First-principles data

Task: estimate the HSE06+SOC result for n-type conduction in hexagonal AgAsBa in No. 194.
Answer: maximum PF/τ at 300 K with a Seebeck coefficient of at least 100 μV/K in magnitude 19 ×10¹⁰ W/(m K² s)

Task: estimate the r2SCAN+SOC result for holes in WSeS in P-6m2 (remark: The undoped crystal's own electrons and holes change the coefficient by 10 μV/K or more up to 10¹⁸ per cm³ at 600 K and up to 10¹⁹ at 900 K, and the second set's often at heavier doping and lower temperature too. Those values hang on the gap, and on giving electrons and holes the same relaxation time. r2SCAN usually makes a gap too narrow. HSE06 gives these bands a gap of 0.98 eV).
Answer: maximum PF/τ at 300 K 5.5 ×10¹⁰ W/(m K² s), maximum PF/τ at 600 K 14 ×10¹⁰ W/(m K² s) and maximum PF/τ at 900 K 22 ×10¹⁰ W/(m K² s)

Q: What does HSE06+SOC give for holes in Cs2HgSe2 in Pbam?
A: The maximum PF/τ at 300 K is 10 ×10¹⁰ W/(m K² s), the maximum PF/τ at 600 K is 19 ×10¹⁰ W/(m K² s) and the maximum PF/τ at 900 K is 25 ×10¹⁰ W/(m K² s).

Task: estimate the r2SCAN+SOC result for electrons in GaAl2(PO4)3 in C2.
Answer: maximum PF/τ at 300 K 3.2 ×10¹⁰ W/(m K² s), maximum PF/τ at 600 K 8.1 ×10¹⁰ W/(m K² s) and maximum PF/τ at 900 K 13 ×10¹⁰ W/(m K² s)

Q: What does HSE06+SOC give for n-type conduction in bixbyite indium(III) oxide?
A: The maximum PF/τ at 300 K is 1.9 ×10¹⁰ W/(m K² s), the maximum PF/τ at 600 K is 5.4 ×10¹⁰ W/(m K² s) and the maximum PF/τ at 900 K is 9.7 ×10¹⁰ W/(m K² s).

Task: estimate the r2SCAN+SOC result for valence-band holes in tetragonal Ag4HfTe4 in No. 121.
Answer: maximum PF/τ at 300 K 7.4 ×10¹⁰ W/(m K² s), maximum PF/τ at 600 K 20 ×10¹⁰ W/(m K² s) and maximum PF/τ at 900 K 29 ×10¹⁰ W/(m K² s)

Q: What does r2SCAN+SOC give for holes in Ca2LaSbO6 in P21/c?
A: The maximum PF/τ at 300 K is 12 ×10¹⁰ W/(m K² s), the maximum PF/τ at 600 K is 23 ×10¹⁰ W/(m K² s) and the maximum PF/τ at 900 K is 28 ×10¹⁰ W/(m K² s).

Q: What does HSE06+SOC give for n-type conduction in orthorhombic Ag2Ba2O2Se2Zn in No. 64?
A: The maximum PF/τ at 300 K is 2.0 ×10¹⁰ W/(m K² s), the maximum PF/τ at 600 K is 5.5 ×10¹⁰ W/(m K² s) and the maximum PF/τ at 900 K is 9.6 ×10¹⁰ W/(m K² s).

Q: What does r2SCAN+SOC give for n-type conduction in triclinic sodium orthosilicate (Na4SiO4) in No. 2?
A: The maximum PF/τ at 300 K is 2.9 ×10¹⁰ W/(m K² s), the maximum PF/τ at 600 K is 8.0 ×10¹⁰ W/(m K² s) and the maximum PF/τ at 900 K is 14 ×10¹⁰ W/(m K² s).

Q: What does HSE06+SOC give for n-type conduction in β-BaCu2S2?
A: The maximum PF/τ at 300 K is 5.3 ×10¹⁰ W/(m K² s), the maximum PF/τ at 600 K is 15 ×10¹⁰ W/(m K² s) and the maximum PF/τ at 900 K is 23 ×10¹⁰ W/(m K² s).

Q: What does HSE06+SOC give for n-type conduction in tetragonal Ba3O6Y2 in No. 139?
A: The maximum PF/τ at 300 K is 5.6 ×10¹⁰ W/(m K² s), the maximum PF/τ at 600 K is 11 ×10¹⁰ W/(m K² s) and the maximum PF/τ at 900 K is 17 ×10¹⁰ W/(m K² s).

Q: What does r2SCAN+SOC give for electrons in In2S3 in I41/amd?
A: The maximum PF/τ at 300 K is 1.7 ×10¹⁰ W/(m K² s), the maximum PF/τ at 600 K is 4.6 ×10¹⁰ W/(m K² s) and the maximum PF/τ at 900 K is 8.8 ×10¹⁰ W/(m K² s).

Q: What does HSE06+SOC give for valence-band holes in moissanite-6H (silicon carbide)?
A: The maximum PF/τ at 300 K is 12 ×10¹⁰ W/(m K² s).

Task: estimate the HSE06+SOC result for valence-band holes in monoclinic STO (SrTiO3) in No. 11.
Answer: maximum PF/τ at 300 K 17 ×10¹⁰ W/(m K² s), maximum PF/τ at 600 K 28 ×10¹⁰ W/(m K² s) and maximum PF/τ at 900 K 30 ×10¹⁰ W/(m K² s)

Task: estimate the r2SCAN+SOC result for valence-band holes in antifluorite potassium hexachloroplatinate(IV).
Answer: maximum PF/τ at 300 K 15 ×10¹⁰ W/(m K² s), maximum PF/τ at 600 K 20 ×10¹⁰ W/(m K² s) and maximum PF/τ at 900 K 21 ×10¹⁰ W/(m K² s)

Task: estimate the r2SCAN+SOC result for n-type conduction in rhombohedral MoO12Sc6 in No. 148 (remark: The electrons are so heavy that they may hop rather than move in bands, which the calculation assumes).
Answer: maximum PF/τ at 300 K 6.7 ×10¹⁰ W/(m K² s), maximum PF/τ at 600 K 5.9 ×10¹⁰ W/(m K² s) and maximum PF/τ at 900 K 5.8 ×10¹⁰ W/(m K² s)

Q: What does HSE06+SOC give for valence-band holes in rhombohedral Ba2LaO6Ta in No. 148?
A: The maximum PF/τ at 300 K is 30 ×10¹⁰ W/(m K² s), the maximum PF/τ at 600 K is 43 ×10¹⁰ W/(m K² s) and the maximum PF/τ at 900 K is 49 ×10¹⁰ W/(m K² s).

Task: estimate the r2SCAN+SOC result for holes in NaSr3BiO6 in R-3c.
Answer: maximum PF/τ at 300 K 15 ×10¹⁰ W/(m K² s), maximum PF/τ at 600 K 20 ×10¹⁰ W/(m K² s) and maximum PF/τ at 900 K 20 ×10¹⁰ W/(m K² s)

Q: What does r2SCAN+SOC give for electrons in Ba2MgAsP in Cmc21?
A: The maximum PF/τ at 300 K is 5.3 ×10¹⁰ W/(m K² s), the maximum PF/τ at 600 K is 17 ×10¹⁰ W/(m K² s) and the maximum PF/τ at 900 K is 31 ×10¹⁰ W/(m K² s).

Task: estimate the HSE06+SOC result for n-type conduction in tetragonal Ga2SiTe in No. 122.
Answer: maximum PF/τ at 300 K 23 ×10¹⁰ W/(m K² s), maximum PF/τ at 600 K 73 ×10¹⁰ W/(m K² s) and maximum PF/τ at 900 K 140 ×10¹⁰ W/(m K² s)

Q: What does r2SCAN+SOC give for electrons in SbSe2 in C2/m (remark: The undoped crystal's own electrons and holes change the coefficient by 10 μV/K or more up to 10¹⁸ per cm³ at 900 K, and the second set's often at heavier doping and lower temperature too. Those values hang on the gap, and on giving electrons and holes the same relaxation time. r2SCAN usually makes a gap too narrow. HSE06 gives these bands a gap of 1.14 eV)?
A: The maximum PF/τ at 300 K is 11 ×10¹⁰ W/(m K² s), the maximum PF/τ at 600 K is 29 ×10¹⁰ W/(m K² s) and the maximum PF/τ at 900 K is 48 ×10¹⁰ W/(m K² s).

Q: What does r2SCAN+SOC give for valence-band holes in triclinic CLa2O7Si in No. 2?
A: The maximum PF/τ at 300 K is 7.4 ×10¹⁰ W/(m K² s), the maximum PF/τ at 600 K is 12 ×10¹⁰ W/(m K² s) and the maximum PF/τ at 900 K is 13 ×10¹⁰ W/(m K² s).

Task: estimate the r2SCAN+SOC result for valence-band holes in triclinic As6Ba2O11 in No. 1 (remark: The holes are so heavy that they may hop rather than move in bands, which the calculation assumes).
Answer: maximum PF/τ at 300 K 5.5 ×10¹⁰ W/(m K² s), maximum PF/τ at 600 K 6.3 ×10¹⁰ W/(m K² s) and maximum PF/τ at 900 K 6.8 ×10¹⁰ W/(m K² s)

Q: What does r2SCAN+SOC give for valence-band holes in orthorhombic MgN4Sr2W in No. 59?
A: The maximum PF/τ at 300 K is 20 ×10¹⁰ W/(m K² s), the maximum PF/τ at 600 K is 40 ×10¹⁰ W/(m K² s) and the maximum PF/τ at 900 K is 48 ×10¹⁰ W/(m K² s).

Q: What does r2SCAN+SOC give for holes in Sr2CuGaO3S in P4/nmm (remark: The undoped crystal's own electrons and holes change the coefficient by 10 μV/K or more up to 10¹⁸ per cm³ at 900 K, and the second set's often at heavier doping and lower temperature too. Those values hang on the gap, and on giving electrons and holes the same relaxation time. r2SCAN usually makes a gap too narrow. HSE06 gives these bands a gap of 2.05 eV)?
A: The maximum PF/τ at 300 K is 8.8 ×10¹⁰ W/(m K² s), the maximum PF/τ at 600 K is 15 ×10¹⁰ W/(m K² s) and the maximum PF/τ at 900 K is 19 ×10¹⁰ W/(m K² s).

Task: estimate the r2SCAN+SOC result for holes in Zn8Se7S in F-43m.
Answer: maximum PF/τ at 300 K with a Seebeck coefficient of at least 100 μV/K in magnitude 6.9 ×10¹⁰ W/(m K² s) and maximum PF/τ at 600 K with a Seebeck coefficient of at least 100 μV/K in magnitude 25 ×10¹⁰ W/(m K² s)

Task: estimate the r2SCAN+SOC result for electrons in Zn2P2S6 in C2/m.
Answer: maximum PF/τ at 300 K 22 ×10¹⁰ W/(m K² s), maximum PF/τ at 600 K 54 ×10¹⁰ W/(m K² s) and maximum PF/τ at 900 K 80 ×10¹⁰ W/(m K² s)

Task: estimate the r2SCAN+SOC result for valence-band holes in stannite CdCu2GeTe4 (remark: The undoped crystal's own electrons and holes change the coefficient by 10 μV/K or more up to 10¹⁹ per cm³ at 300 K, up to 10²⁰ at 600 K and up to 10²⁰ at 900 K, and the second set's often at heavier doping and lower temperature too. Those values, of which some even have their sign reversed, hang on the gap, and on giving electrons and holes the same relaxation time. r2SCAN usually makes a gap too narrow. HSE06 gives these bands a gap of 0.48 eV).
Answer: maximum PF/τ at 300 K 4.4 ×10¹⁰ W/(m K² s), maximum PF/τ at 600 K 17 ×10¹⁰ W/(m K² s) and maximum PF/τ at 900 K 35 ×10¹⁰ W/(m K² s)

Q: What does r2SCAN+SOC give for valence-band holes in tetragonal Al2GeN4Zn in No. 121?
A: The maximum PF/τ at 300 K is 32 ×10¹⁰ W/(m K² s), the maximum PF/τ at 600 K is 75 ×10¹⁰ W/(m K² s) and the maximum PF/τ at 900 K is 95 ×10¹⁰ W/(m K² s).

Task: estimate the HSE06 result for electrons in Dy3AlC in Pm-3m.
Answer: maximum PF/τ at 300 K 4.1 ×10¹⁰ W/(m K² s), maximum PF/τ at 600 K 14 ×10¹⁰ W/(m K² s) and maximum PF/τ at 900 K 25 ×10¹⁰ W/(m K² s)

Task: estimate the r2SCAN+SOC result for holes in InI in Cmcm.
Answer: maximum PF/τ at 300 K with a Seebeck coefficient of at least 100 μV/K in magnitude 7.7 ×10¹⁰ W/(m K² s)

Q: What does r2SCAN+SOC give for n-type conduction in orthorhombic B2Mg3O8Ti in No. 26 (remark: The electrons are so heavy that they may hop rather than move in bands, which the calculation assumes)?
A: The maximum PF/τ at 300 K is 6.2 ×10¹⁰ W/(m K² s), the maximum PF/τ at 600 K is 6.1 ×10¹⁰ W/(m K² s) and the maximum PF/τ at 900 K is 5.5 ×10¹⁰ W/(m K² s).